Within r²SCAN, CaZnSn (P63/mmc) is found to have a convex hull distance ΔE_hull of 24 meV atom⁻¹, a crystal binding energy relative to isolated atoms of 2.84 eV/atom, an electronic density of states at the Fermi level N(E_F) of 0.09 per eV per atom, a bare linear specific-heat coefficient γ_b of 0.66 mJ/(mol K²), a mass density of 4.95 g/cm³ and a formation energy per atom including spin-orbit coupling of -0.568 eV/atom.